Computed values

| formula | space group | case | functional | remark | result |
|---|---|---|---|---|---|
| Sr4HgPb2 | R-3m | Lu substituting for Sr (7-fold site), 1 in 16 | MS-B86bl | doubtful: it includes the strain energy of another functional's geometry | substitution energy 0.91 eV |
| Ag5AuZn6 | Immm, #71 | - | r²SCAN | - | ρλ along the worst axis 11.0 ×10⁻¹⁶ Ω m² |